DFT results

According to r2SCAN meta-GGA, monoclinic Au3KTe2 (space group C2/m, #12) has a conventional cell volume (Z = 4) of 652.1 Å³.

At the r2SCAN+rVV10 level, monoclinic PbB2Cl8 (space group C2/c, #15) shows a conventional cell volume (Z = 4) of 1067 Å³ and a volume per atom of 24.26 Å³.

At the DFT (PBEsol) level, cubic Ga3Y (space group Pm-3m, #221) shows a conventional cell volume (Z = 1) of 74.48 Å³ and a volume per atom of 18.62 Å³.

According to DFT-LDA, tetragonal W3As4 (space group I4/mmm, #139) has a conventional cell volume of 217.9 Å³ and a number of atoms in the cell of 14.

At the rigid-ion Morse (force field) level, Gd2S3-type Sc2O3 (space group Pnma, #62) shows a conventional cell volume (Z = 4) of 224.9 Å³.

According to SevenNet-l3i5 (machine-learned potential), orthorhombic SnCuYS3 (space group Ama2, #40) has a conventional cell volume of 528.3 Å³ and a number of formula units Z of 4.

At the DFT (PBE) level, monoclinic Al8Nb2Ti (space group C2/m, #12) shows a conventional cell volume of 356.4 Å³ and a number of atoms in the cell of 22.

At the r2SCAN meta-GGA level, trigonal Zn2CaSrO2Te2 (space group P3m1, #156) shows a conventional cell volume of 179.6 Å³ and a number of atoms in the cell of 8.

At the r2SCAN meta-GGA level, orthorhombic AuPd5P2 (space group Immm, #71) shows a conventional cell volume (Z = 2) of 249.1 Å³.

According to DFT (PBE), α-Ge has a conventional cell volume (8 atoms) of 191.3 Å³.

At the r2SCAN meta-GGA level, Ba2ZrTiO6 (space group P4mm) (remark: doubtful) shows a conventional cell volume (10 atoms) of 138.4 Å³ and a volume per atom of 13.84 Å³.

At the MACE-MPA-0 (machine-learned potential) level, cubic ScV (space group Pm-3m, #221) (remark: not the ground state) shows a conventional cell volume of 38.95 Å³ and a number of formula units Z of 1.

According to r2SCAN+U, NaMgCrF6 (space group P-31c) has a conventional cell volume (18 atoms) of 222.7 Å³.

At the r2SCAN meta-GGA level, hexagonal SrHOBr (space group P63mc, #186) shows a conventional cell volume of 161.2 Å³, a number of atoms in the cell of 8 and a volume per atom of 20.16 Å³.

According to r2SCAN meta-GGA, trigonal CaBa5O6 (space group P-3m1, #164) has a conventional cell volume of 239.4 Å³ and a number of formula units Z of 1.

According to AM05, MgPbZn2Se4 (space group I-42m) has a conventional cell volume (16 atoms) of 433.1 Å³ and a volume per atom of 27.07 Å³.

At the MS-PBEl level, cubic MnSi (space group Pm-3m, #221) shows a conventional cell volume (Z = 1) of 21.23 Å³.

At the r2SCAN meta-GGA level, orthorhombic Ni2RuW (space group Cmmm, #65) shows a conventional cell volume of 99.88 Å³, a number of atoms in the cell of 8 and a volume per atom of 12.49 Å³.

According to r2SCAN meta-GGA, Y4GeSi3 (space group Pmm2) has a conventional cell volume of 175.8 Å³ and a number of formula units Z of 1.

At the optB88-vdW level, CdLa2P2Te (space group P-6m2) shows a conventional cell volume (6 atoms) of 209.1 Å³.

According to DFT (PBEsol), TaSbO5 (space group I4mm) has a conventional cell volume (Z = 2) of 259.6 Å³.

At the r2SCAN+rVV10 level, orthorhombic SnNa2Te2S (space group Cmc21, #36) shows a conventional cell volume of 808.1 Å³ and a number of formula units Z of 4.

At the r2SCAN meta-GGA level, tetragonal BaSe3 (space group P-421m, #113) shows a conventional cell volume of 232.0 Å³ and a number of formula units Z of 2.

According to r2SCAN+U, triclinic Co2AgF6 (space group P1, #1) has a conventional cell volume of 117.3 Å³ and a number of formula units Z of 1.